First-principles data

Formula  Symmetry  Functional  Result
monoclinic AgIIn2Po3  Cm  r2SCAN+rVV10  principal component of the electric field gradient at the silver site -4.38 ×10²¹ V/m²; EFG asymmetry parameter η at the Ag site 0.06; principal component of the electric field gradient at the iodine site 45.2 ×10²¹ V/m²; EFG asymmetry parameter η at the I site 0.64; magnitude of the I quadrupole coupling constant 751 MHz; highest ν_NQR(I) 211 MHz
monoclinic As4HfNi3PdZr2  Pm  r2SCAN  principal component of the electric field gradient at the hafnium site -8.01 ×10²¹ V/m²; EFG asymmetry parameter η at the Hf site 0.15; magnitude of the Hf quadrupole coupling constant 652 MHz; highest ν_NQR(Hf) 139 MHz
triclinic C6H12Cl6N8O2P6  P-1  r2SCAN+rVV10  principal component of the electric field gradient at the oxygen site 15.4 ×10²¹ V/m²; EFG asymmetry parameter η at the O site 0.61; magnitude of the O quadrupole coupling constant 9.55 MHz; highest ν_NQR(O) 2.70 MHz
tetragonal CuMg3Sc4  P4/mmm  r2SCAN  principal component of the electric field gradient at the copper site 0.51 ×10²¹ V/m²; EFG asymmetry parameter η at the Cu site 0.00; magnitude of the Cu quadrupole coupling constant 2.70 MHz; highest ν_NQR(Cu) 1.35 MHz
tetragonal AuCs2O2  I4/mmm  r2SCAN+rVV10  principal component of the electric field gradient at the cesium site 5.67 ×10²¹ V/m²; magnitude of the Cs quadrupole coupling constant 0.470 MHz
orthorhombic CuC5O2N2H3Br  Pmc2_1  r2SCAN+rVV10  principal component of the electric field gradient at the bromine site 27.3 ×10²¹ V/m²; EFG asymmetry parameter η at the Br site 0.29; magnitude of the Br quadrupole coupling constant 204 MHz; highest ν_NQR(Br) 103 MHz
BaNiNp2S4  Cmcm  r2SCAN  principal component of the electric field gradient at the barium site -5.22 ×10²¹ V/m²; EFG asymmetry parameter η at the Ba site 0.99; magnitude of the Ba quadrupole coupling constant 29.8 MHz; highest ν_NQR(Ba) 17.1 MHz; principal component of the electric field gradient at the nickel site 2.35 ×10²¹ V/m²; EFG asymmetry parameter η at the Ni site 0.07
tetragonal Ge2RhV5  P-4m2  r2SCAN  principal component of the electric field gradient at the rhodium site 6.07 ×10²¹ V/m²; EFG asymmetry parameter η at the Rh site 0.00; principal component of the electric field gradient at the germanium site -4.03 ×10²¹ V/m²; EFG asymmetry parameter η at the Ge site 0.66; magnitude of the Ge quadrupole coupling constant 19.1 MHz; highest ν_NQR(Ge) 3.06 MHz
triclinic C16H38I2N4O2  P-1  r2SCAN+rVV10  principal component of the electric field gradient at the oxygen site -14.7 ×10²¹ V/m²; EFG asymmetry parameter η at the O site 0.78; magnitude of the O quadrupole coupling constant 9.11 MHz; highest ν_NQR(O) 2.50 MHz; principal component of the electric field gradient at the iodine site -5.92 ×10²¹ V/m²; EFG asymmetry parameter η at the I site 0.66
tetragonal Au4Ge2La  P4_2/mnm  r2SCAN  principal component of the electric field gradient at the lanthanum site -8.34 ×10²¹ V/m²; EFG asymmetry parameter η at the La site 0.61; magnitude of the La quadrupole coupling constant 41.6 MHz; highest ν_NQR(La) 8.55 MHz; principal component of the electric field gradient at the germanium site -8.47 ×10²¹ V/m²; EFG asymmetry parameter η at the Ge site 0.34
Mg3Rh5B2  P4/mbm  r2SCAN  principal component of the electric field gradient at the boron site 0.39 ×10²¹ V/m²; EFG asymmetry parameter η at the B site 0.20; magnitude of the B quadrupole coupling constant 0.382 MHz; highest ν_NQR(B) 0.192 MHz
tetragonal Ga2ScSr  P4/mmm  r2SCAN  principal component of the electric field gradient at the strontium site -4.66 ×10²¹ V/m²; EFG asymmetry parameter η at the Sr site 0.00; magnitude of the Sr quadrupole coupling constant 34.4 MHz; highest ν_NQR(Sr) 5.73 MHz; principal component of the electric field gradient at the scandium site 3.49 ×10²¹ V/m²; EFG asymmetry parameter η at the Sc site 0.00
triclinic C20H18Br4Cl2I2N2O2  P-1  r2SCAN+rVV10  principal component of the electric field gradient at the oxygen site -17.6 ×10²¹ V/m²; EFG asymmetry parameter η at the O site 0.21; magnitude of the O quadrupole coupling constant 10.9 MHz; highest ν_NQR(O) 3.25 MHz; principal component of the electric field gradient at the nitrogen site -1.46 ×10²¹ V/m²; EFG asymmetry parameter η at the N site 0.61
Hg2GaCl  P21/m  r2SCAN+rVV10  principal component of the electric field gradient at the gallium site -5.43 ×10²¹ V/m²; EFG asymmetry parameter η at the Ga site 0.07; magnitude of the Ga quadrupole coupling constant 22.4 MHz; highest ν_NQR(Ga) 11.2 MHz; principal component of the electric field gradient at the chlorine site 1.68 ×10²¹ V/m²; EFG asymmetry parameter η at the Cl site 0.03
tetragonal LuSn2Zn  P4/nmm  r2SCAN  principal component of the electric field gradient at the zinc site -1.55 ×10²¹ V/m²; EFG asymmetry parameter η at the Zn site 0.00; magnitude of the Zn quadrupole coupling constant 4.56 MHz; highest ν_NQR(Zn) 1.37 MHz
Sb4O4(SO4)(OH)2  Pca21  r2SCAN  principal component of the electric field gradient at the sulfur site 1.89 ×10²¹ V/m²; EFG asymmetry parameter η at the S site 0.65; magnitude of the S quadrupole coupling constant 3.17 MHz; highest ν_NQR(S) 1.69 MHz